Calculated properties

Cu₃Rh [Cmmm] by DFT-r2SCAN → Rh-site Vzz 3.43 ×10²¹ V/m², ηQ(Rh) 0.60
Ti₉O₂N₄ [P3̄c1] by DFT-r2SCAN → O-site Vzz -1.21 ×10²¹ V/m², ηQ(O) 0.00, O quadrupolar coupling constant CQ (absolute value) 0.747 MHz, max. NQR freq. (O) 0.224 MHz
Ag3NiF7 [C2/m] by r2SCAN+U → Ni-site Vzz 2.11 ×10²¹ V/m², ηQ(Ni) 0.17, Ni quadrupolar coupling constant CQ (absolute value) 8.28 MHz, max. NQR freq. (Ni) 4.16 MHz